Calculated properties

Crystal & Space group & System & Method & Maximum PF/τ at 300 K [×10¹⁰ W/(m K² s)] & Maximum PF/τ at 600 K [×10¹⁰ W/(m K² s)] & Maximum PF/τ at 900 K [×10¹⁰ W/(m K² s)] \\
\hline
Ba3SrS4 & Cmmm & electrons as charge carriers & HSE06 with spin–orbit coupling & 10 & 29 & 53 \\
Ba3TiO5 & I4/mcm & hole carriers & r2SCAN with spin–orbit coupling & 41 & 71 & 84 \\